Calculated properties

| Formula | Space group | Case | Theory | Remark | Result |
|---|---|---|---|---|---|
| LiNi2O4 | P4332 | - | r²SCAN+U | - | shear modulus 72 GPa; Young's modulus 187 GPa |
| Ca3Ag2Al9 | Immm | - | r2SCAN meta-GGA | - | reflectance (450 nm) 63 %; reflectance (550 nm) 61 %; reflectance (633 nm) 63 %; reflectance (650 nm) 64 % |
| Yb2CdSb2 | Cmc21 | electrons | HSE06 with spin–orbit coupling | - | Seebeck coefficient at 900 K (doping 1e+18 per cm³) -26 μV/K; Seebeck coefficient at 900 K (doping 1e+19 per cm³) -30 μV/K; Seebeck coefficient at 900 K (doping 1e+20 per cm³) -61 μV/K |
| Mo2YTlO8 | P-3m1 | - | r2SCAN meta-GGA | has imaginary modes; without LO-TO splitting | top optical phonon 969 cm-1 |
| La4GeSi3 | Pmm2 | biaxial ε_∥ = +1.5%, (001) plane | r²SCAN+SOC | - | density of states within about 0.2 eV of the Fermi level 0.860 states/eV per atom |
| marcasite iron ditelluride | Pnnm | n-type conduction | r²SCAN with spin–orbit coupling | The undoped crystal's own electrons and holes change the coefficient by 10 μV/K or more up to 10¹⁹ per cm³ at 600 K and up to 10²⁰ at 900 K, and the second set's often at heavier doping and lower temperature too. Those values, of which some even have their sign reversed, hang on the gap, and on giving electrons and holes the same relaxation time. r2SCAN usually makes a gap too narrow | Seebeck coefficient at 900 K (doping 1e+18 per cm³) 54 μV/K; Seebeck coefficient at 900 K (doping 1e+19 per cm³) -23 μV/K; Seebeck coefficient at 900 K (doping 1e+20 per cm³) -359 μV/K; Seebeck coefficient at 900 K (doping 1e+21 per cm³) -243 μV/K |
| RuLaSi2 | P2_1/m | - | r2SCAN meta-GGA | - | interband ε2 (0.5 eV) 35; interband ε2 (0.75 eV) 27; interband ε2 (1 eV) 17; interband ε2 (1.25 eV) 18; interband ε2 (1.5 eV) 18; interband ε2 (2 eV) 16 |
| K2H5F7 | P2_1/c | - | r2SCAN meta-GGA | - | electron density of states mass 0.60 m_e; effective density of conduction states at 300 K 1.2e+19 per cm³; distance to the next conduction band 1.47 eV; hole density of states mass 28 m_e; effective density of valence states at 300 K 3.8e+21 per cm³; distance to the next valence band 0.00 eV |
| Pd2PtCo3 | C2/m | - | GGA-PBEsol | without LO-TO splitting | top optical phonon 250 cm-1 |
| NiCo8Ru2 | C2/m | - | GGA-PBEsol | - | density of states within about 0.4 eV of the Fermi level 1.430 states/eV per atom; spin polarisation near the Fermi level -22.68 %; largest spin moment on one atom 1.501 μB |
| AgHg2GaTe4 | I-42m | - | r²SCAN+rVV10 | - | hole mass (in the ab plane) 0.56 m_e; hole mass (along c) 0.52 m_e |
| SnZnPt | F-43m | - | r2SCAN meta-GGA | - | energy of formation -0.49 eV/atom |
| Nb2TiN3 | Cm | - | PET-OMAD-S (machine-learned potential) | - | shear modulus (Hill average) 182.8 GPa; Young's modulus (Hill average) 451.9 GPa; Poisson's ratio (Hill average) 0.236; longitudinal speed of sound in a polycrystal 8.437 km/s; transverse speed of sound in a polycrystal 4.960 km/s; elastic Debye temperature 753.1 K |
| RuCo2Ni2Al5 | R3m | - | DFT-LDA | - | net moment 0.03 μB/atom |
| Zn5Au4 | C2/m | - | r2SCAN meta-GGA | - | states at the Fermi level per eV per atom of its element (Au 5d) 0.061; states at the Fermi level per eV per atom of its element (Zn 3d) 0.004 |
| TlInTi2O7 | C2 | - | N12 | doubtful: it includes the strain energy of another functional's geometry | energy of mixing from In2Ti2O7 and Tl2Ti2O7 in the C2/m structure -0.330 meV/atom |
| Ga2RhCa | Pnma | - | r2SCAN meta-GGA | - | unscreened plasma energy of free electrons 2.27 eV; least unscreened plasma energy over polarisations 2.00 eV; lowest plasmon 13.87 eV; plasmonic quality −ε1/ε2 at 633 nm 0.03; sunlight absorbed by an opaque piece 46 %; daylight through a 10 nm film 27 % |
| LuNiGa4 | Cmcm | (112) surface, ending in Ga over Ni | r2SCAN meta-GGA | - | surface energy 1.07 J/m2 |
| Tm3Cu4Si4 | Immm | - | r2SCAN meta-GGA | - | states at the Fermi level per eV per atom of its element (Tm 5d) 0.33; states at the Fermi level per eV per atom of its element (Cu 3d) 0.083; states at the Fermi level per eV per atom of its element (Si 3p) 0.16 |
| C10H19NO6 | P1 | - | HSE06 hybrid DFT | - | computed band gap 6.71 eV |
| MgAg2GeTe4 | I-42m | - | HSE06 hybrid DFT | - | computed band gap 0.81 eV |
| IrTl2RbBr6 | Pmmn | - | r²SCAN+rVV10 | - | field gradient Vzz (Rb) 1.57 ×10²¹ V/m²; quadrupole coupling size (Rb) 5.08 MHz; highest NQR line (Rb) 2.54 MHz; field gradient Vzz (Tl) -4.22 ×10²¹ V/m² |
| monazite-type CaSO4 | P21/c | - | r2SCAN meta-GGA | - | mean phonon frequency (Ca) 189 cm-1; mean phonon frequency (S) 691 cm-1; mean phonon frequency (O) 513 cm-1 |
| VRuBaO6 | P312 | - | r²SCAN shifted to the HSE06 gap | - | refractive index at 589 nm (across c) 2.90; refractive index at 589 nm (along c) 2.30 |